DFT results

Q: What does DFT-r2SCAN give for tetragonal Al2Zr3 [P42/mnm, no. 136]?
A: The elongation of the equilibrium crystal shape is 1, the flatness of the Wulff construction is 1.04, the percentage area of the main crystallographic form in the equilibrium habit is 24 %, the average surface energy γ_avg of the Wulff particle is 1.84 J/m^2, the formation energy at a particle size of 5 nm is -0.155 eV/atom and the sphericity of the Wulff shape is 0.98.

Task: estimate the r2SCAN+rVV10 result for L12 Al3Sc.
Answer: elongation of the equilibrium crystal shape 1, flatness of the Wulff construction 1, percentage area of the main crystallographic form in the equilibrium habit 49 %, average surface energy γ_avg of the Wulff particle 1.583 J/m^2, formation energy at a particle size of 5 nm -0.274 eV/atom and sphericity of the Wulff shape 0.95